Simulation summary

AgPdSr₂ in P4/mmm, no. 123, magnesium substitutional on strontium, 1 in 16
functional: r²SCAN
substitution energy E_sub: 0.43 eV